Computed values

According to r²SCAN, (NH4)2NaAlF6 (Fm-3m) has an electron occupation of the 3p subshell per aluminum atom of 0.5, a centre of gravity of the occupied Al 3p states with respect to the top of the valence band of -2.55 eV, an electron occupation of the 2p subshell per nitrogen atom of 4.2, a centre of gravity of the occupied N 2p states with respect to the top of the valence band of -5.58 eV, an electron occupation of the 1s subshell per hydrogen atom of 0.4 and a centre of gravity of the occupied H 1s states with respect to the top of the valence band of -5.60 eV.
According to r²SCAN+rVV10, C10H12N2NiO6S2 (P-1) has an electron occupation of the 2p subshell per nitrogen atom of 3.6, a centre of gravity of the occupied N 2p states with respect to the top of the valence band of -5.30 eV, an electron occupation of the 1s subshell per hydrogen atom of 0.6, a centre of gravity of the occupied H 1s states with respect to the top of the valence band of -6.96 eV, an electron occupation of the 3d subshell per nickel atom of 8.2 and a centre of gravity of the occupied Ni 3d states with respect to the top of the valence band of -1.60 eV.
According to r²SCAN+rVV10, La6Si2SbTe3 (C2/m) has an electron occupation of the 5p subshell per tellurium atom of 4.5 and an occupied Te 5p band centre relative to EF of -3.40 eV.
At the r²SCAN level, La2RuAu (Amm2) shows an electron occupation of the 5d subshell per gold atom of 9.5 and an occupied Au 5d band centre relative to EF of -4.98 eV.
At the r²SCAN+rVV10 level, CsZnAsTe3 (P21/m) shows an electron occupation of the 5p subshell per cesium atom of 6.0, a centre of gravity of the occupied Cs 5p states with respect to the top of the valence band of -8.67 eV, an electron occupation of the 3d subshell per zinc atom of 10, a centre of gravity of the occupied Zn 3d states with respect to the top of the valence band of -6.65 eV, an electron occupation of the 4s subshell per arsenic atom of 1.9 and a centre of gravity of the occupied As 4s states with respect to the top of the valence band of -10.06 eV.
According to r²SCAN, La6Si2Sb (Immm) has an electron occupation of the 5d subshell per lanthanum atom of 2.2, an occupied La 5d band centre relative to EF of -1.46 eV, an electron occupation of the 4f subshell per lanthanum atom of 0.1, an occupied La 4f band centre relative to EF of -1.26 eV, an electron occupation of the 3p subshell per silicon atom of 2.8 and an occupied Si 3p band centre relative to EF of -2.19 eV.
According to r²SCAN, ordered LaAg2In0.5Al1.5 (P-4m2) has an electron occupation of the 5d subshell per lanthanum atom of 2.1, an occupied La 5d band centre relative to EF of -1.89 eV, an electron occupation of the 4f subshell per lanthanum atom of 0.1, an occupied La 4f band centre relative to EF of -1.53 eV, an electron occupation of the 4d subshell per silver atom of 9.7 and an occupied Ag 4d band centre relative to EF of -5.34 eV.
At the r²SCAN level, Zr5Si2Te2 (Cmce) shows an electron occupation of the 4d subshell per zirconium atom of 3.3, an occupied Zr 4d band centre relative to EF of -2.23 eV, an electron occupation of the 3p subshell per silicon atom of 2.9, an occupied Si 3p band centre relative to EF of -3.33 eV, an electron occupation of the 5s subshell per tellurium atom of 1.6 and an occupied Te 5s band centre relative to EF of -12.73 eV.
At the r²SCAN level, Au4GaSn2Sb (P2/m) shows an electron occupation of the 5p subshell per antimony atom of 3.3 and an occupied Sb 5p band centre relative to EF of -3.59 eV.
At the r²SCAN level, cubic hafnium diphosphate (Pa-3) shows an electron occupation of the 5d subshell per hafnium atom of 1.7, a centre of gravity of the occupied Hf 5d states with respect to the top of the valence band of -3.93 eV, an electron occupation of the 3p subshell per phosphorus atom of 1.0, a centre of gravity of the occupied P 3p states with respect to the top of the valence band of -5.28 eV, an electron occupation of the 2p subshell per oxygen atom of 5.0 and a centre of gravity of the occupied O 2p states with respect to the top of the valence band of -2.71 eV.
According to r²SCAN, AgPdPt2O6 (Cmmm) has an electron occupation of the 2p subshell per oxygen atom of 4.9 and an occupied O 2p band centre relative to EF of -4.53 eV.
According to r²SCAN+rVV10, Tl4SrBr6 (R-3c) has an electron occupation of the 6s subshell per thallium atom of 2.0, a centre of gravity of the occupied Tl 6s states with respect to the top of the valence band of -3.64 eV, an electron occupation of the 6p subshell per thallium atom of 0.8, an electron occupation of the 4p subshell per bromine atom of 5.5 and a centre of gravity of the occupied Br 4p states with respect to the top of the valence band of -1.58 eV.
At the r²SCAN level, Nb4GeB (P4/mcc) shows an electron occupation of the 2p subshell per boron atom of 2.5 and an occupied B 2p band centre relative to EF of -3.16 eV.
According to r²SCAN+rVV10, Ba2InBiO (P21/m) has an electron occupation of the 6s subshell per bismuth atom of 1.7, a centre of gravity of the occupied Bi 6s states with respect to the top of the valence band of -10.50 eV, an electron occupation of the 6p subshell per bismuth atom of 4.2, a centre of gravity of the occupied Bi 6p states with respect to the top of the valence band of -1.82 eV, an electron occupation of the 2p subshell per oxygen atom of 5.1 and a centre of gravity of the occupied O 2p states with respect to the top of the valence band of -3.63 eV.
According to r²SCAN, platinum disulphide (Pnma) has an electron occupation of the 5d subshell per platinum atom of 8.2, a centre of gravity of the occupied Pt 5d states with respect to the top of the valence band of -4.40 eV, an electron occupation of the 3p subshell per sulfur atom of 4.4 and a centre of gravity of the occupied S 3p states with respect to the top of the valence band of -3.71 eV.
At the r²SCAN level, Zn(AsF6)F (Imma) shows an electron occupation of the 3d subshell per zinc atom of 9.9, a centre of gravity of the occupied Zn 3d states with respect to the top of the valence band of -3.10 eV, an electron occupation of the 4s subshell per arsenic atom of 0.6, a centre of gravity of the occupied As 4s states with respect to the top of the valence band of -9.84 eV, an electron occupation of the 4p subshell per arsenic atom of 0.9 and a centre of gravity of the occupied As 4p states with respect to the top of the valence band of -6.05 eV.
At the r²SCAN level, Mg5GaSn4 (P4/mmm) shows an electron occupation of the 5p subshell per tin atom of 3.3 and an occupied Sn 5p band centre relative to EF of -3.12 eV.
At the r²SCAN level, CoSb3 (Im-3) shows an electron occupation of the 3d subshell per cobalt atom of 8.0, a centre of gravity of the occupied Co 3d states with respect to the top of the valence band of -1.81 eV, an electron occupation of the 5s subshell per antimony atom of 1.7, a centre of gravity of the occupied Sb 5s states with respect to the top of the valence band of -9.37 eV, an electron occupation of the 5p subshell per antimony atom of 3.3 and a centre of gravity of the occupied Sb 5p states with respect to the top of the valence band of -3.21 eV.
According to r²SCAN+rVV10, NaTlTeBr6 (P-31c) has an electron occupation of the 6s subshell per thallium atom of 1.9, a centre of gravity of the occupied Tl 6s states with respect to the top of the valence band of -3.65 eV, an electron occupation of the 6p subshell per thallium atom of 0.8, an electron occupation of the 5s subshell per tellurium atom of 2.0, a centre of gravity of the occupied Te 5s states with respect to the top of the valence band of -11.30 eV and an electron occupation of the 5p subshell per tellurium atom of 2.8.
According to r²SCAN, Ni2Sn5 (C2/c) has an electron occupation of the 3d subshell per nickel atom of 8.9, an occupied Ni 3d band centre relative to EF of -2.06 eV, an electron occupation of the 5s subshell per tin atom of 1.6, an occupied Sn 5s band centre relative to EF of -7.07 eV, an electron occupation of the 5p subshell per tin atom of 2.5 and an occupied Sn 5p band centre relative to EF of -3.63 eV.
According to r²SCAN, Ag2MnSnS4 (Pmn21) has an electron occupation of the 4d subshell per silver atom of 9.8, a centre of gravity of the occupied Ag 4d states with respect to the top of the valence band of -3.02 eV, an electron occupation of the 3d subshell per manganese atom of 5.3, a centre of gravity of the occupied Mn 3d states with respect to the top of the valence band of -2.68 eV, an electron occupation of the 5s subshell per tin atom of 1.2 and a centre of gravity of the occupied Sn 5s states with respect to the top of the valence band of -8.84 eV.
According to r²SCAN+U+rVV10, NiSiF6·6H2O (R-3) has an electron occupation of the 2p subshell per oxygen atom of 5.1, a centre of gravity of the occupied O 2p states with respect to the top of the valence band of -3.94 eV, an electron occupation of the 2p subshell per fluorine atom of 5.6 and a centre of gravity of the occupied F 2p states with respect to the top of the valence band of -3.80 eV.
According to r²SCAN, Ir6Sn5B2 (P-62m) has an electron occupation of the 2p subshell per boron atom of 2.5 and an occupied B 2p band centre relative to EF of -5.65 eV.
According to r²SCAN+rVV10, AgSc5Se8 (F-43m) has an electron occupation of the 4d subshell per silver atom of 9.8, a centre of gravity of the occupied Ag 4d states with respect to the top of the valence band of -3.00 eV, an electron occupation of the 3d subshell per scandium atom of 1.6, an electron occupation of the 4p subshell per selenium atom of 4.8 and a centre of gravity of the occupied Se 4p states with respect to the top of the valence band of -2.26 eV.
According to r²SCAN, Mg2CuN (Cmcm) has an electron occupation of the 3d subshell per copper atom of 9.9, an occupied Cu 3d band centre relative to EF of -3.01 eV, an electron occupation of the 2p subshell per nitrogen atom of 5.0 and an occupied N 2p band centre relative to EF of -3.12 eV.
At the r²SCAN level, Ac4Cu3GaO12 (Im-3m) shows an electron occupation of the 6d subshell per actinium atom of 1.0, an occupied Ac 6d band centre relative to EF of -2.95 eV, an electron occupation of the 5f subshell per actinium atom of 0.4, an occupied Ac 5f band centre relative to EF of -2.69 eV, an electron occupation of the 2p subshell per oxygen atom of 4.8 and an occupied O 2p band centre relative to EF of -2.57 eV.
At the r²SCAN level, LaPd4Sn12 (Im-3) shows an electron occupation of the 5d subshell per lanthanum atom of 2.1, an occupied La 5d band centre relative to EF of -2.24 eV, an electron occupation of the 4f subshell per lanthanum atom of 0.2, an occupied La 4f band centre relative to EF of -1.10 eV, an electron occupation of the 4d subshell per palladium atom of 9.3 and an occupied Pd 4d band centre relative to EF of -3.68 eV.
At the r²SCAN+U level, CaLa2CoO6 (P21/c) shows an electron occupation of the 2p subshell per oxygen atom of 4.9 and a centre of gravity of the occupied O 2p states with respect to the top of the valence band of -1.89 eV.
According to r²SCAN, ordered SrIn3.5Ga0.5 (P-4m2) has an electron occupation of the 5s subshell per indium atom of 1.1, an occupied In 5s band centre relative to EF of -5.99 eV, an electron occupation of the 5p subshell per indium atom of 2.3, an occupied In 5p band centre relative to EF of -3.11 eV, an electron occupation of the 4s subshell per gallium atom of 1.3 and an occupied Ga 4s band centre relative to EF of -5.77 eV.
According to r²SCAN+rVV10, Tl2PbIn2I6 (C2/m) has an electron occupation of the 5s subshell per indium atom of 2.0, a centre of gravity of the occupied In 5s states with respect to the top of the valence band of -2.84 eV, an electron occupation of the 5p subshell per indium atom of 1.0, an electron occupation of the 5p subshell per iodine atom of 5.2 and a centre of gravity of the occupied I 5p states with respect to the top of the valence band of -2.21 eV.
According to r²SCAN, FeCo14Ir (Amm2) has an electron occupation of the 3d subshell per iron atom of 6.7, an occupied Fe 3d band centre relative to EF of -3.11 eV, an electron occupation of the 3d subshell per cobalt atom of 7.8, an occupied Co 3d band centre relative to EF of -2.74 eV, an electron occupation of the 5d subshell per iridium atom of 8.1 and an occupied Ir 5d band centre relative to EF of -3.74 eV.
According to r²SCAN, Cs2Sn2Ge2O7 (P-3m1) has an electron occupation of the 4s subshell per germanium atom of 0.5, a centre of gravity of the occupied Ge 4s states with respect to the top of the valence band of -7.92 eV, an electron occupation of the 4p subshell per germanium atom of 1.0, a centre of gravity of the occupied Ge 4p states with respect to the top of the valence band of -4.74 eV, an electron occupation of the 2p subshell per oxygen atom of 5.1 and a centre of gravity of the occupied O 2p states with respect to the top of the valence band of -3.01 eV.